glassy Ge0.23Sb0.47Te0.3 by r2SCAN+rVV10 (remark: a learned potential made the glass; this method failed its lab check; its conductivities tend to be low) => AF thermal conductivity at 100 K 0.149 W m-1 K-1, AF thermal conductivity at 150 K 0.155 W m-1 K-1, AF thermal conductivity at 200 K 0.157 W m-1 K-1, AF thermal conductivity at 250 K 0.158 W m-1 K-1, AF thermal conductivity at 400 K 0.160 W m-1 K-1, AF thermal conductivity at 500 K 0.160 W m-1 K-1